Calculated properties

Sr2BiFeO6 (I4/m) by r2SCAN+U -> hole effective mass in the ab plane 0.60 m_e